- P63mc BeO(10-10) on P63mc MgTe(10-10): r²SCAN+rVV10 W_sep 0.656 J/m², closest atomic contact across the interface 2.05 Å, dipole-induced potential shift at the interface -1.61 eV